{"formula": "tetragonal VGdO4", "sg": "I41/amd", "xc": "r²SCAN+U with independent particles and r²SCAN+U's gap, where absorption reaches 1 per μm", "optical absorption edge taken at α = 1 μm⁻¹ [eV]": 3.67}
{"formula": "orthorhombic VCu2RbS4", "sg": "Ama2", "xc": "r2SCAN", "ion-clamped dielectric constant": 5.40, "ionic dielectric constant ε_ion": 2.83, "refractive index": 2.32, "double refraction": 0.334, "optical reflectivity at photon energies below E_g": 0.159, "electronic part of the polarisability (α_el) [Å³ per formula unit]": 26.1}